Compound & Symmetry & System & Theory & Remark & Result & measured \\
\hline
L12 FePd3 & Pm-3m, cubic & - & DFT-PBE & - & m_spin(Fe) 3.35 Bohr magnetons; m_spin(Pd) 0.35 Bohr magnetons & ordered moment 2.86 μB (Cu3Au type, for Fe), ordered moment 0.51 μB (Cu3Au type, for Pd, 300 K, neutron diffraction and magnetization) \\
AlAsS4 & P-42c, tetragonal & - & r²SCAN + spin-orbit coupling & - & r2SCAN-calculated gap including spin-orbit effects 2.28 eV & - \\
cadmium zinc selenide CdZnSe2 & P-4m2, tetragonal & neutral vacant Cd site, Cd-rich & r²SCAN+rVV10 & - & unrelaxed E_form 3.94 eV; change in total magnetic moment 0.0 Bohr magnetons & - \\
strontium gallium hydride SrGa2H6 & R3m, rhombohedral & on the lattice of RaGa2H6 & PET-MAD-S 1.6+D3(BJ) (machine-learned potential) & - & lowest q = 0 optical phonon frequency ν_opt (minus sign if imaginary) -568.6 cm^-1 & - \\
zirconium nickel arsenide Zr2NiAs & Amm2, orthorhombic & - & DFT (r2SCAN) & - & average interband dielectric loss factor ε″ over the 800–2500 nm band 29 & - \\
(NH4)3Fe(PO3F)2F2 & P2_1/m, monoclinic & - & r²SCAN+U+rVV10 & - & splitting between the top valence band and the next same-spin band 0.00 eV & - \\
Ru2SiO6 & Pnma, orthorhombic & - & DFT (r2SCAN) & - & total magnetic moment per atom 0.00 μB/atom & - \\
intermetallic Sr6IrBi2 & P-62m, hexagonal & - & r²SCAN+rVV10 & - & density of states at the Fermi level 0.29 per eV per atom & - \\
hafnium telluride Hf2Te3 & P2_1/m, monoclinic & - & r²SCAN+rVV10 & - & N_5d(EF) of Hf in states/(eV·Hf atom) 0.39; N_5s(EF) of Te in states/(eV·Te atom) 0.003; N_5p(EF) of Te in states/(eV·Te atom) 0.047 & - \\
vanadium nickel arsenide VNi12As3 & P4/mmm, tetragonal & - & DFT (r2SCAN) & - & formation energy per atom -0.14 eV atom⁻¹ & - \\
NaV3(PO4)3 & Ima2, orthorhombic & - & r²SCAN+U & - & avg. Bader charge (Na) 0.92 e; avg. Bader charge (V) 1.90 e; avg. Bader charge (P) 3.87 e; avg. Bader charge (O) -1.52 e & - \\
intermetallic Cu2IrGa & P4/mmm, tetragonal & - & DFT (r2SCAN) & - & spectral width of the hyperbolic regime 0.00 eV; average interband dielectric loss factor ε″ over the 800–2500 nm band 28 & - \\
magnesium zinc oxide Mg3ZnO & Pm-3m, cubic & - & SevenNet-0 (machine-learned potential) & - & lowest q = 0 optical phonon frequency ν_opt (minus sign if imaginary) 79.40 cm^-1 & - \\
YVO2(SeO3)2 & Aem2, orthorhombic & mobile electrons & HSE06 + spin-orbit coupling & - & maximum S²σ/τ at room temperature 18 ×10¹⁰ W/(m K² s); maximum S²σ/τ at 600 K 25 ×10¹⁰ W/(m K² s); maximum S²σ/τ at 900 K 30 ×10¹⁰ W/(m K² s) & - \\
Si(PO4)(OH) & C2/c & - & r²SCAN shifted to the HSE06 gap & - & direct absorption onset at α = 1 μm⁻¹ 9.09 eV; calculated onset–gap separation (E_onset − E_gap) 1.18 eV; direct absorption onset at α = 10 μm⁻¹ 9.82 eV; α at 589 nm (direct transitions only) 0.00 per μm; ideal solar cell efficiency for a 0.5 μm thick absorber with direct absorption only 0.0 % & - \\
SnV2Br6 & P-31c & - & hybrid DFT (HSE06) & - & calculated VBM–CBM gap 3.15 eV & - \\
intermetallic BaAg2Al & R-3m, rhombohedral & - & DFT (r2SCAN) & - & absorption cross section per unit volume of a small sphere in water from 400 to 700 nm 40 μm²/μm³; absorption cross section per unit volume of a small sphere in water from 700 to 1350 nm 5.3 μm²/μm³ & - \\
Ag2GeF7 & C2/c, monoclinic & - & DFT (r2SCAN) & - & TCW 365 K & - \\
barium calcium uranium oxide Ba2CaUO6 & P2_1/c, monoclinic & free holes & HSE06 + spin-orbit coupling & - & maximum S²σ/τ at room temperature 15 ×10¹⁰ W/(m K² s); maximum S²σ/τ at 600 K 14 ×10¹⁰ W/(m K² s); maximum S²σ/τ at 900 K 14 ×10¹⁰ W/(m K² s) & - \\
yttrium gold germanide Y3Au2Ge4 & C2/m, monoclinic & (110) slab, 8.0 Å film & PET-MAD-S 1.6 (machine-learned potential) & - & surface energy per unit area 0.99 J/m2 & - \\
AlPSe2S2 & P222, orthorhombic & - & r²SCAN+rVV10 & - & minimum phosphorus–sulfur bond distance d_min 2.06 Å; minimum phosphorus–selenium bond distance d_min 2.22 Å; minimum aluminum–sulfur bond distance d_min 2.25 Å; minimum aluminum–selenium bond distance d_min 2.38 Å & - \\
tungsten boride W6B & Fmmm, orthorhombic & - & DFT (r2SCAN) & - & crystal density 18.11 g/cm3; formation energy ΔEcp relative to the most competing phases 192 meV/atom; crystal binding energy relative to isolated atoms 7.64 eV atom⁻¹; electronic density of states at the Fermi level N(EF) 0.48 per eV per atom & - \\
calcium titanium oxide Ca3Ti2O7 & I4/mmm, tetragonal & - & DFT (r2SCAN) & - & atomic volume 12.0 Å^3/atom & - \\
MgPb6S7 & P-1 & neutral Pb vacancy (site 2 of 3), 28-atom cell & hybrid DFT (HSE06) & - & calculated largest energy gap near the Fermi level 1.409 eV; calculated ε(lowest unoccupied) − ε(highest occupied) 0.000 eV & - \\
Fm-3m Cu(111) on C2/m CuNbO3(021) & - & - & r²SCAN+rVV10 & this method failed a lab check: work of separation & work of separation per unit area 0.922 J/m2 & - \\
RbAuSiH6 & P1, triclinic & - & r²SCAN shifted to the HSE06 gap & - & direct absorption onset at α = 1 μm⁻¹ 4.95 eV; calculated onset–gap separation (E_onset − E_gap) 0.07 eV; direct absorption onset at α = 10 μm⁻¹ 5.09 eV; α at 589 nm (direct transitions only) 0.00 per μm; ideal solar cell efficiency for a 0.5 μm thick absorber with direct absorption only 0.0 % & - \\
Ba2Cu2CoO2S2 & I4/mmm & - & DFT (r2SCAN) & - & average electron effective mass 4.40 mₑ & - \\
TiS (titanium(II) sulfide) & P-6m2, hexagonal & Ti-site Au, 1 in 18 & DFT (r2SCAN) & - & mean density of states in a window of roughly ±0.4 eV centred on EF 0.377 states/eV per atom & - \\
potassium sodium thallium chloride K2NaTlCl6 & P2_1/c, monoclinic & - & r²SCAN+rVV10 & - & EFG tensor eigenvalue Vzz for K -0.69 ×10²¹ V/m²; quadrupole asymmetry parameter for potassium 0.16; magnitude of the K quadrupole coupling constant 1.01 MHz; highest zero-field quadrupole resonance frequency of the K nuclei 0.508 MHz; EFG tensor eigenvalue Vzz for Na 0.167 ×10²¹ V/m²; quadrupole asymmetry parameter for sodium 0.65 & - \\
CuZnCoF6 & C2/c & - & r²SCAN+U & - & minimum copper–fluorine bond distance d_min 1.94 Å; minimum zinc–fluorine bond distance d_min 1.94 Å; minimum cobalt–fluorine bond distance d_min 2.00 Å & - \\
intermetallic Zr5Fe4Pd & P4/mmm, tetragonal & - & DFT (r2SCAN) & - & N_4d(EF) of Zr in states/(eV·Zr atom) 0.52; N_3d(EF) of Fe in states/(eV·Fe atom) 0.89; N_4d(EF) of Pd in states/(eV·Pd atom) 0.24 & - \\
Ga7BN8 & Cm & Be on B's site & DD-RSH-CAM & - & ε(0/-) − Ev 0.15 eV; Ec − ε(0/-) 3.70 eV & - \\